Computed values

Within r2SCAN, Cs2ZnPbCl6 in Fm-3m is found to have a volume of the conventional unit cell of 1200 Å³ and a number of atoms in the cell of 40.
Within r2SCAN, LiAc4PtO8 in Cmmm is found to have a unit cell volume of 451.1 Å³ and a number of atoms in the cell of 28.
Within r²SCAN+rVV10, Mg3NTe2 in Cm is found to have a unit-cell volume of 592.3 Å³ and a number of formula units Z of 4.
Within r2SCAN, Y2RhIr4AlB2 in P4/mbm is found to have a volume of the conventional unit cell of 283.6 Å³ and a number of formula units Z of 2.
Ag2Nb2Se5S in Amm2 was studied in PBEsol, where its volume of the unit cell equals 396.5 Å³ and its number of formula units Z equals 2.
Within HSE06, BaLa2Cd in P4mm is found to have a unit cell volume (Z = 1) of 159.0 Å³.
Within LDA, Cs2Al2Br3Cl3 in Fmm2 is found to have a conventional cell volume of 1148 Å³ and a number of formula units Z of 4.
Within r2SCAN, LuVB4 in P6/mmm is found to have a unit cell volume of 111.2 Å³ and a number of atoms in the cell of 12.
Within WC, LiO in P42/mnm is found to have a volume of the conventional unit cell (8 atoms) of 77.79 Å³ and a volume per atom of 9.724 Å³.
Within SevenNet-l3i5 (machine-learned potential), PbSnSTe in C2/m is found to have a cell volume V of 473.8 Å³ and a number of formula units Z of 4.
Within PET-OMat-S (machine-learned potential), YAl2Si2 in P-3m1 is found to have a cell volume V (Z = 1) of 100.7 Å³.
La2Mo2C3 in C2/m was studied in PBEsol, where its unit cell volume equals 235.4 Å³ and its number of atoms in the cell equals 14.
SbAs3O6 in P21 was studied in HSE06, where its unit cell volume (Z = 2) equals 381.8 Å³ and its volume per atom equals 19.09 Å³.
Within SevenNet-l3i5 (machine-learned potential), cubic K3Bi in Fm-3m is found to have a cell volume of 665.0 Å³ and a number of formula units Z of 4.
Within r2SCAN, Pb2NbSnO6 in P4/mmm is found to have a conventional cell volume of 136.3 Å³ and a number of atoms in the cell of 10.
Within HSE06, Ta2CSi in Pmn21 is found to have a unit-cell volume of 112.1 Å³ and a number of formula units Z of 2.
Within r2SCAN, ordered Sn0.25Ge0.375Si0.375 in Cmm2 is found to have a cell volume V of 392.1 Å³ and a number of atoms in the cell of 16.
Within MACE-MPA-0 (machine-learned potential), AgCu5 in P4/mmm is found to have a cell volume V (6 atoms) of 78.46 Å³.
Bi2Ir2O7 in Fd-3m was studied in r2SCAN, where its volume of the unit cell equals 1104 Å³ and its number of formula units Z equals 8.
ε-TiH2 in I4/mmm was studied in PBE, where its volume of the conventional unit cell equals 43.10 Å³ and its number of atoms in the cell equals 6.
Within r2SCAN, Sc6Rh8Pt8Si7 in Fm-3m is found to have a cell volume V of 1762 Å³ and a number of atoms in the cell of 116.
Within r2SCAN, YbCuGa3 in C2/m is found to have a unit cell volume of 355.4 Å³, a number of atoms in the cell of 20 and a volume per atom of 17.77 Å³.
Within r2SCAN, NaMgScMoO6 in C2 is found to have a unit cell volume of 271.2 Å³ and a number of formula units Z of 2.
W3TcAs8 in C2/m was studied in r2SCAN, where its cell volume (48 atoms) equals 812.6 Å³ and its volume per atom equals 16.93 Å³.
Fe2CuCo2Pt4 in C2/m was studied in PBEsol, where its conventional cell volume (Z = 2) equals 233.4 Å³.
Ca2AsBr in R-3m was studied in r²SCAN+rVV10, where its volume of the unit cell (hexagonal axes) equals 333.8 Å³ and its number of formula units Z equals 3.
Within AM05, RuPtO4 in Cmmm is found to have a unit cell volume of 126.7 Å³ and a number of atoms in the cell of 12.
Tl2Ta4O11 in C2/c was studied in HSE06, where its unit cell volume (68 atoms) equals 862.9 Å³ and its volume per atom equals 12.69 Å³.
NpPd2Ge2 in I4/mmm was studied in LDA, where its conventional cell volume equals 172.3 Å³, its number of formula units Z equals 2 and its volume per atom equals 17.23 Å³.
Within r2SCAN, Cs2ZrSeCl4 in P4mm is found to have a unit-cell volume of 293.2 Å³ and a number of formula units Z of 1.
Mg2Si2AsP3 in C2 was studied in HSE06, where its unit-cell volume equals 342.7 Å³ and its number of formula units Z equals 2.
delafossite CoPdO2 in R-3m was studied in B3LYP, where its volume of the conventional unit cell (hexagonal axes) equals 127.0 Å³ and its number of formula units Z equals 3.